Computed values

formula & space group & theory & result \\
\hline
tetragonal Rh4La2Ge3Si & P-4m2 & r2SCAN & volume of the conventional unit cell 183.6 Å³; number of formula units Z 1 \\
trigonal ZrTlTe2 & P3m1 & r²SCAN+rVV10 & unit-cell volume 129.5 Å³; number of atoms in the cell 4 \\
tetragonal ScSbTe & P4/nmm & HSE06 & volume of the unit cell (Z = 2) 161.4 Å³ \\
ScH2F & P4/mmm & r2SCAN & volume of the conventional unit cell (4 atoms) 60.55 Å³ \\
tetragonal Mo2HfCN2 & I4mm & r²SCAN+D3(BJ)+SOC & cell volume V 130.9 Å³; number of atoms in the cell 12 \\
cubic Cr3Si & Pm-3n & revTPSS & unit cell volume 89.52 Å³; number of atoms in the cell 8 \\
rhombohedral AuBa2S2Br & R-3m & SevenNet-0 (machine-learned potential) & conventional cell volume (hexagonal axes) 684.2 Å³; number of atoms in the cell 18 \\
trigonal FeLa3O6 & P3m1 & SevenNet-l3i5 (machine-learned potential) & unit-cell volume 151.4 Å³; number of atoms in the cell 10 \\